CaHfPt2 intermetallic (space group #123)
functional: r²SCAN
r2SCAN-calculated λ × mean-squared phonon energy: 48 meV²
Allen–Dynes logarithmic average frequency: 9.2 meV